First-principles data

We ran r²SCAN on MgOsO4 (Cmmm) and found that its ΔE_hull is 5 meV per atom, its atomisation energy per atom is 5.26 eV per atom, its mass density is 7.12 g/cm³ and its DFT+SOC formation energy is -1.741 eV per atom. When SrZnF4 (P21/c) is calculated with r²SCAN, the pressure coefficient of the band gap dE_g/dP is 27.6 meV/GPa, the computed volume deformation potential of the band gap aV is -2.18 eV, the computed change in the smallest direct energy gap per unit volumetric strain is -3.03 eV and the inverse volume compressibility is 79.2 GPa. We ran r²SCAN on Sc3GeSe2 (Immm) and found that its ħΩ_p is 3.9 eV, its ⟨v_F²⟩^(1/2) is 0.63 ×10⁶ m/s, its N_↑(EF) + N_↓(EF) is 0.31 per eV per atom, its electron-phonon coupling parameter λep is 0.22, its transport e-ph coupling strength (λtr) is 0.28 and its phonon energy ħω where cumulative λtr(ω) reaches λtr/2 is 24 meV. We ran r2SCAN+rVV10 on Y8Ge3CTe4 (R-3m) and found that its partial DOS of Y 4d states at EF per eV and Y atom is 0.091, its partial DOS of Ge 4s states at EF per eV and Ge atom is 0.00, its partial DOS of Ge 4p states at EF per eV and Ge atom is 0.094, its partial DOS of C 2p states at EF per eV and C atom is 0.029, its partial DOS of Te 5s states at EF per eV and Te atom is 0.00 and its partial DOS of Te 5p states at EF per eV and Te atom is 0.044. When BaPd5Sn3 (Cmcm) is calculated with r²SCAN, the N(EF) including spin-orbit coupling is 0.41 per eV per atom. We ran r²SCAN on CaPdZn3 (Cmcm) and found that its reflectance at 450 nm is 66 %, its reflectance at 550 nm is 76 %, its reflectance at 633 nm is 78 % and its reflectance at 650 nm is 78 %. We ran r²SCAN on DyRh4B4 (P42/nmc) and found that its one-dimensional r.m.s. amplitude of vibration of dysprosium atoms at 0 K is 0.034 Å, its one-dimensional r.m.s. amplitude of vibration of rhodium atoms at 0 K is 0.034 Å and its one-dimensional r.m.s. amplitude of vibration of boron atoms at 0 K is 0.063 Å. When Y4SnSbS2 (P2/m) (-1.6% isotropic strain within the (010) plane) is calculated with PBEsol, the computed band gap Eg is 0.00 eV. When Cs2NpNb3O12 (R-3m) is calculated with r2SCAN shifted to the HSE06 gap+SOC, the refractive index at 589 nm (E ⊥ c) is 2.26 and the n (E ∥ c, λ = 589 nm) is 2.21. We ran r²SCAN on Fe8Co7Pd (Pm-3m) and found that its average volume per atom is 11.8 Å³ per atom. We ran HSE06 on a (10-10)-oriented surface of Zn4InGaO7 (P6_3/mmc) (terminated by Zn2GaO4 over Zn4In2O6, from the bulk band edges) and found that its VBM depth below vacuum is 6.92 eV. When Y2AuAl6Ge4 (R-3m) is calculated with r²SCAN, the unscreened Drude plasma frequency ħω_p is 4.03 eV, the unscreened plasma energy (minimum over polarisation directions) is 1.47 eV, the ħω of the lowest plasmon is 15.61 eV, the solar absorptivity of the opaque material is 50 %, the T_vis of a 10 nm film is 23 % and the spectral width of the indefinite-permittivity range is 0.47 eV. When TiFeIrGa (F-43m) is calculated with r²SCAN, the E_f is -0.60 eV per atom. When MoO(PO4) (Cc) (absolute temperature 600 K) is calculated with r2SCAN+U, the median heat-carrier speed in the least thermally conductive direction is 2.0 km s⁻¹ and the median phonon scattering time for heat-carrying modes in the direction of poorest heat conduction is 3.4 ps. We ran r²SCAN on Ba12Ga6Al (C2/m) and found that its μ0M is 0.004 T and its spin polarization P at the Fermi energy is 22 %. We ran optB88-vdW on GeBi4Te7 (P-3m1) (shear strain of +4.5% between the [1-100] and [0001] directions) and found that its strain energy per atom is 6.024 meV per atom and its τ is 1.243 GPa.